## Y2MgGa2 (P4/mbm)
DFT (r2SCAN) results
spectral position of the reflectivity minimum: 680 nm
reflectance R(λ_dip): 42 %

## hexagonal La2O3 (P-3m1), Sr on La's site next to a vacancy of O
DFT (r2SCAN) results
association energy ((Sr_La-V_O)⁺ from Sr_La⁻ + V_O²⁺, energy cost of separating the pair): 0.38 eV
association energy ((Sr_La-V_O)⁰ from Sr_La⁻ + V_O⁺, energy cost of separating the pair): 0.20 eV
association energy ((Sr_La-V_O)⁻ from Sr_La⁻ + V_O⁰, energy cost of separating the pair): 0.00 eV
association energy ((Sr_La-V_O)³⁻ from Sr_La⁻ + V_O²⁻, energy cost of separating the pair): -0.30 eV

## Ni2PtZn (#119)
DFT (r2SCAN) results
absolute local spin moment on Pt including SOC: 0.19 μ_B
total spin mag. moment incl. SO coupling: 1.49 μB per formula unit

## FeRh4ZnAl2 (#123)
DFT (r2SCAN) results
plasma energy ħω_p: 4.47 eV
Fermi-surface rms average of v_F: 8.15 ×10⁵ m/s
bulk resistivity × electron mean free path: 21.7 ×10⁻¹⁶ Ω m²
minimum plasma frequency: 4.23 eV
ω_p,max: 4.58 eV
resistivity scaling figure of merit ρλ for the best axis: 20.2 ×10⁻¹⁶ Ω m²

## NbWGe2Si2 (#99)
MS-PBEl results
electronic density of states near the Fermi level (within about 0.2 eV): 0.255 states/eV per atom

## MgGa2SnAs4 (#121), carbon substituting for arsenic (C_As), optimal growth conditions for forming the defect
r²SCAN+rVV10 with HSE06 band edges results
formation energy (charge 0, Fermi level at VBM): 3.05 eV
formation energy (charge -1, Fermi level at VBM): 3.08 eV

## ScMg4Au5 (#123)
DFT (r2SCAN) results
Re ε_r at 633 nm wavelength: -20
absorptive part ε_2 of the complex permittivity for 633 nm light: 14

## BaNiSi (#62)
DFT (r2SCAN) results
Ni quadrupolar coupling constant C_Q (absolute value): 12.4 MHz
frequency of the uppermost Ni NQR line: 6.44 MHz
principal EFG component V_zz at the Si site: -4.40 ×10²¹ V/m²
η of the EFG at Si: 0.93